Calculated properties

Sr₄PdO₆ in R-3c by r²SCAN => vibrational entropy at 50 K 18 J/(mol K), vibrational entropy at 100 K 69 J/(mol K), vibrational entropy at 200 K 175 J/(mol K), vibrational entropy at 298 K 261 J/(mol K), vibrational entropy at 600 K 434 J/(mol K), vibrational entropy at 1000 K 571 J/(mol K)
Cu₃Mn₃Te₂O₁₆ in Cm by r2SCAN+U => ΔE_hull 116 meV atom⁻¹, electronic DOS g(E_F) 0.13 per eV per atom, bare Sommerfeld coefficient 7.4 mJ/(mol K²), calculated density 5.39 g/cm^3, E_form (SOC) -1.154 eV atom⁻¹
IrFe₈ in I4/mmm by PBEsol+DMFT => γ 65.277 mJ/(mol K²)
Ti₂Co₄CuRh in P4/mmm, SL with (m, n) = (1, 1) by PBEsol+DMFT => γ 29.384 mJ/(mol K²)
cinnabar HgTe by PBEsol => entropy at 298.15 K 109.44 J/(mol K); vs measured: HgTe (F-43m): standard entropy = 25.5 cal/(mol K) (298 K)
Y₃InS₂ in P6₃/mmc, element: In, at: M by r2SCAN, harmonic => r2SCAN ratio of the top to the bottom of the first phonon gap (1 if gapless) 1.06, zero-point energy (r2SCAN) 31.7 meV atom⁻¹, r2SCAN phonon entropy S_ph(298 K) 210.0 J/(mol K), softest M-point phonon frequency from the r2SCAN meta-GGA (imaginary given as negative) 16 cm^-1, average vibrational frequency of In (r2SCAN) 81 cm^-1, ⟨F⟩_In (r²SCAN) 60 N/m
TiPt₂Al₅ in I4/mmm by PBEsol+DMFT => γ 7.096 mJ/(mol K²)
Ta₂W₃Co₄ in P-3m1 by PBEsol+DMFT => γ 68.508 mJ/(mol K²)
PbSi₃ in Fmm2 by PET-OMAD-S (machine-learned potential) => lowest ω_opt(Γ) (< 0 if imaginary) 74.69 cm^-1, orientation-averaged linear thermal expansion coefficient α_L(300 K) 0.673 ppm/K, Gruneisen gamma at 300 K 0.083, C_p at 300 K 87.36 J/(mol K), entropy at 298.15 K 122.80 J/(mol K)
AgCuI₂Br₆ in P-1 by r2SCAN+rVV10 => ΔE_hull 37 meV atom⁻¹, E_coh 2.12 eV atom⁻¹, electronic DOS g(E_F) 0.23 per eV per atom, bare Sommerfeld coefficient 5.3 mJ/(mol K²), calculated density 5.20 g/cm^3, E_form (SOC) -0.214 eV atom⁻¹
ScTaMoIr in F-43m by PBEsol+DMFT => γ 14.876 mJ/(mol K²)
NbVMo₂ in P4/mmm by PET-OMAD-S (machine-learned potential) => lowest ω_opt(Γ) (< 0 if imaginary) 183.2 cm^-1, orientation-averaged linear thermal expansion coefficient α_L(300 K) 6.413 ppm/K, linear thermal expansion coefficient perpendicular to the c axis at 300 K 6.418 ppm/K, c-axis coefficient of thermal expansion (CTE) at 300 K 6.402 ppm/K, Gruneisen gamma at 300 K 1.579, C_p at 300 K 93.40 J/(mol K)
SrAlSi in P63/mmc by r²SCAN => ΔE_hull 0.0 meV atom⁻¹, E_coh 3.82 eV atom⁻¹, electronic DOS g(E_F) 0.40 per eV per atom, bare Sommerfeld coefficient 2.85 mJ/(mol K²), calculated density 3.17 g/cm^3; vs measured: SrAlSi (phase not stated): Sommerfeld coefficient = 5.4 mJ/(mol K²)
Mn₃O₂F₆ in Pc by r2SCAN+U => ΔE_hull 63 meV atom⁻¹, electronic DOS g(E_F) 0.016 per eV per atom, bare Sommerfeld coefficient 0.4 mJ/(mol K²), calculated density 4.13 g/cm^3
Rb₂CmBr₆ in P-3m1 by r2SCAN+rVV10 => ΔE_hull 111 meV atom⁻¹, E_coh 3.38 eV atom⁻¹, electronic DOS g(E_F) 0.67 per eV per atom, bare Sommerfeld coefficient 1.91 ×10⁻⁴ k_B/K per atom, calculated density 4.84 g/cm^3, M_tot 6 μB per formula unit
AgCuGaF₆ in C2/c by r²SCAN => heat capacity C_v at 50 K 50.4 J/(mol K), heat capacity C_v at 100 K 102.6 J/(mol K), heat capacity C_v at 200 K 164.7 J/(mol K), heat capacity C_v at 298 K 191.7 J/(mol K), heat capacity C_v at 600 K 215.1 J/(mol K), heat capacity C_v at 1000 K 221.4 J/(mol K)